DFT results

crystal & space group & theory & unit cell volume [Å³] & number of atoms in the cell & volume per atom [Å³] \\
\hline
LiBiI4 & C2/m & MACE-MPA-0+D3(BJ) (machine-learned potential) & 439.0 & 12 & 36.59 \\